Computed values

triclinic Ag1 Au1 Br2 F3 (P-1) by DFT-r2SCAN → distance between the nearest gold and fluorine atoms 1.94 Å, distance between the nearest silver and fluorine atoms 2.10 Å, distance between the nearest gold and bromine atoms 2.44 Å
KBaRhH6 (F-43m) by DFT-r2SCAN → second-order elastic constant C<sub>11</sub> 56.9 GPa, second-order elastic constant C<sub>12</sub> 20.3 GPa, second-order elastic constant C<sub>44</sub> 16.7 GPa
monoclinic Ga2 O1 Y4 (P2<sub>1</sub>/m), (120) facet by DFT-r2SCAN → γ<sub>surf</sub> 1.05 J m⁻²
tetragonal HgF (dimercury difluoride) (I4/mmm) by r2SCAN+D3(BJ) → cell length a 3.610 Å, unit-cell edge length c 11.07 Å, density 10.11 g/cm3, mean nearest-neighbour (NN) spacing 2.177 Å, min. NN distance for Hg 2.177 Å; vs experimental value: a = 3.67, c = 10.9 Å (D3_1 type), density = 8.73 g/cm³